Simulation summary

r2SCAN+U shifted to the HSE06 gap predicts that rutile manganese difluoride (P4₂/mnm, no. 136) has a direct absorption onset at α = 1 μm⁻¹ of 5.65 eV, a calculated onset energy in excess of the band gap E_g of 0.84 eV, a direct absorption onset at α = 10 μm⁻¹ of 6.99 eV, a coefficient of direct absorption for 589 nm light of 0.00 per μm and an ideal solar cell efficiency for a 0.5 μm thick absorber with direct absorption only of 0.0 %.

r2SCAN shifted to the HSE06 gap gives Ba₃Lu₂O₅F₂ (I4/mmm, no. 139) a direct absorption onset at α = 1 μm⁻¹ of 5.31 eV, a calculated onset energy in excess of the band gap E_g of 0.20 eV, a direct absorption onset at α = 10 μm⁻¹ of 6.43 eV, a coefficient of direct absorption for 589 nm light of 0.00 per μm and an ideal solar cell efficiency for a 0.5 μm thick absorber with direct absorption only of 0.0 %.

r2SCAN+U+rVV10 shifted to the HSE06 gap gives CoMn₂O₆ (P-31m, no. 162) a direct absorption onset at α = 1 μm⁻¹ of 2.85 eV, a calculated onset energy in excess of the band gap E_g of 0.25 eV, a direct absorption onset at α = 10 μm⁻¹ of 3.07 eV, a coefficient of direct absorption for 589 nm light of 0.00 per μm and an ideal solar cell efficiency for a 0.5 μm thick absorber with direct absorption only of 5.6 %.

r2SCAN+rVV10 shifted to the HSE06 gap gives RbCeCl₅ (C2/c, no. 15) a direct absorption onset at α = 1 μm⁻¹ of 3.00 eV, a calculated onset energy in excess of the band gap E_g of 0.05 eV, a direct absorption onset at α = 10 μm⁻¹ of 3.21 eV, a coefficient of direct absorption for 589 nm light of 0.00 per μm and an ideal solar cell efficiency for a 0.5 μm thick absorber with direct absorption only of 4.5 %.

r2SCAN shifted to the HSE06 gap predicts that Ag2Zn(SCN)4 (C2/c) has a direct absorption onset at α = 1 μm⁻¹ of 4.33 eV, a calculated onset energy in excess of the band gap E_g of 0.07 eV, a direct absorption onset at α = 10 μm⁻¹ of 4.71 eV, a coefficient of direct absorption for 589 nm light of 0.00 per μm and an ideal solar cell efficiency for a 0.5 μm thick absorber with direct absorption only of 0.0 %.

r2SCAN+U shifted to the HSE06 gap gives Na₂AgMnCl₅ (Cmc2₁, no. 36) a direct absorption onset at α = 1 μm⁻¹ of 4.86 eV, a calculated onset energy in excess of the band gap E_g of 0.58 eV, a direct absorption onset at α = 10 μm⁻¹ of 5.93 eV, a coefficient of direct absorption for 589 nm light of 0.00 per μm and an ideal solar cell efficiency for a 0.5 μm thick absorber with direct absorption only of 0.0 %.

r2SCAN+rVV10 shifted to the HSE06 gap gives C₁₇H₁₀Br₂O₄S (P-1, no. 2) a direct absorption onset at α = 1 μm⁻¹ of 3.74 eV, a calculated onset energy in excess of the band gap E_g of 0.00 eV, a direct absorption onset at α = 10 μm⁻¹ of 3.76 eV, a coefficient of direct absorption for 589 nm light of 0.00 per μm and an ideal solar cell efficiency for a 0.5 μm thick absorber with direct absorption only of 0.4 %.

r2SCAN+rVV10 shifted to the HSE06 gap predicts that K₂Mn₂C₁₂O₁₂·2H₂O (P2₁/c, no. 14) has a direct absorption onset at α = 1 μm⁻¹ of 3.29 eV, a calculated onset energy in excess of the band gap E_g of 0.01 eV, a direct absorption onset at α = 10 μm⁻¹ of 3.33 eV, a coefficient of direct absorption for 589 nm light of 0.00 per μm and an ideal solar cell efficiency for a 0.5 μm thick absorber with direct absorption only of 1.0 %.

r2SCAN+rVV10 shifted to the HSE06 gap predicts that struvite (NH₄MgPO₄·6H₂O) has a direct absorption onset at α = 1 μm⁻¹ of 7.98 eV, a calculated onset energy in excess of the band gap E_g of 1.26 eV, a direct absorption onset at α = 10 μm⁻¹ of 8.43 eV, a coefficient of direct absorption for 589 nm light of 0.00 per μm and an ideal solar cell efficiency for a 0.5 μm thick absorber with direct absorption only of 0.0 %.

r2SCAN+U+rVV10 shifted to the HSE06 gap gives NH₄MnCl₃ (P2₁/c, no. 14) a direct absorption onset at α = 1 μm⁻¹ of 5.36 eV, a calculated onset energy in excess of the band gap E_g of 0.02 eV, a direct absorption onset at α = 10 μm⁻¹ of 5.54 eV, a coefficient of direct absorption for 589 nm light of 0.00 per μm and an ideal solar cell efficiency for a 0.5 μm thick absorber with direct absorption only of 0.0 %.

r2SCAN+rVV10 shifted to the HSE06 gap predicts that Na3GdCl6 (R3) has a direct absorption onset at α = 1 μm⁻¹ of 6.64 eV, a calculated onset energy in excess of the band gap E_g of 0.17 eV, a direct absorption onset at α = 10 μm⁻¹ of 6.75 eV, a coefficient of direct absorption for 589 nm light of 0.00 per μm and an ideal solar cell efficiency for a 0.5 μm thick absorber with direct absorption only of 0.0 %.

r2SCAN+rVV10 shifted to the HSE06 gap predicts that GaC4N2H4Cl3 (C2/c) has a direct absorption onset at α = 1 μm⁻¹ of 4.54 eV, a calculated onset energy in excess of the band gap E_g of 0.03 eV, a direct absorption onset at α = 10 μm⁻¹ of 4.70 eV, a coefficient of direct absorption for 589 nm light of 0.00 per μm and an ideal solar cell efficiency for a 0.5 μm thick absorber with direct absorption only of 0.0 %.

r2SCAN shifted to the HSE06 gap gives BaIn₂(P₂O₇)₂ (C2/c, no. 15) a direct absorption onset at α = 1 μm⁻¹ of 6.90 eV, a calculated onset energy in excess of the band gap E_g of 0.70 eV, a direct absorption onset at α = 10 μm⁻¹ of 7.58 eV, a coefficient of direct absorption for 589 nm light of 0.00 per μm and an ideal solar cell efficiency for a 0.5 μm thick absorber with direct absorption only of 0.0 %.

r2SCAN+U+rVV10 shifted to the HSE06 gap gives CsAgCoCl₄ (P2₁/m, no. 11) a direct absorption onset at α = 1 μm⁻¹ of 4.13 eV, a calculated onset energy in excess of the band gap E_g of 0.07 eV, a direct absorption onset at α = 10 μm⁻¹ of 4.43 eV, a coefficient of direct absorption for 589 nm light of 0.00 per μm and an ideal solar cell efficiency for a 0.5 μm thick absorber with direct absorption only of 0.0 %.

r2SCAN shifted to the HSE06 gap gives NaTlSnF6 (P312) a direct absorption onset at α = 1 μm⁻¹ of 5.71 eV, a calculated onset energy in excess of the band gap E_g of 0.20 eV, a direct absorption onset at α = 10 μm⁻¹ of 6.04 eV, a coefficient of direct absorption for 589 nm light of 0.00 per μm and an ideal solar cell efficiency for a 0.5 μm thick absorber with direct absorption only of 0.0 %.

r2SCAN+rVV10 shifted to the HSE06 gap gives C₁₀H₁₇NO₃S (P-1, no. 2) a direct absorption onset at α = 1 μm⁻¹ of 5.16 eV, a calculated onset energy in excess of the band gap E_g of 0.00 eV, a direct absorption onset at α = 10 μm⁻¹ of 5.19 eV, a coefficient of direct absorption for 589 nm light of 0.00 per μm and an ideal solar cell efficiency for a 0.5 μm thick absorber with direct absorption only of 0.0 %.